First-principles data

According to DD-RSH-CAM, Li substituting for Ca (LiCa) in dicalcium aluminate (Ima2, orthorhombic) (remark: further charges may be stable) has a zero-phonon line energy E_ZPL for capture of an electron by the defect with charge 0 of 5.32 eV, a d_FC (electron capture, initial charge state 0) of 1.59 eV, an average vibrational quantum for electron capture by a centre of charge 0 of 69 meV, a Huang–Rhys factor (lower bound) for electron capture in the 0 charge state of 23.0, a classical electron capture barrier ΔE_b (initial charge 0) of 2.19 eV and an emission peak energy for radiative electron capture in charge state 0 of 3.73 eV. At the r2SCAN+U level, the (0 1 0) face of nickelblödite (Na2Ni(SO4)2·4H2O) (outermost layer O, subsurface O, S (out of SO), OH, O (out of SO), H, OH and Na, from the bulk band edges) shows a surface ionisation energy of 9.2 eV. According to HSE06+SOC, negative charge carriers (e⁻) in K2Zr(BO3)2 (R-3m, rhombohedral) has a thermopower S with 1e+18 carriers/cm³ at 900 K of -652 μV/K, a thermopower S with 1e+19 carriers/cm³ at 900 K of -454 μV/K, a thermopower S with 1e+20 carriers/cm³ at 900 K of -261 μV/K and a thermopower S with 1e+21 carriers/cm³ at 900 K of -100 μV/K. According to HSE06 hybrid DFT, Li2TlSbO4 (I-42m, tetragonal) (remark: without LO-TO splitting) has a highest-frequency Γ mode without LO–TO splitting of 731 1/cm.